Computed values

## Sr2ZnO3 [C2/c]
r2SCAN results
constant-volume heat capacity at 50 K: 28.2 J/(mol K)
constant-volume heat capacity at 100 K: 70.2 J/(mol K)
constant-volume heat capacity at 200 K: 112.2 J/(mol K)
constant-volume heat capacity at 298 K: 129.0 J/(mol K)
constant-volume heat capacity at 600 K: 144.0 J/(mol K)
constant-volume heat capacity at 1000 K: 147.6 J/(mol K)